DFT results

- LaYLu$_2$O$_6$ (space group Pmn2$_1$, No. 31): WC (remark: doubtful: it includes the strain energy of another functional's geometry) energy of mixing from LaLuO3 and YLuO3 in the Pnma structure 5.082 meV/atom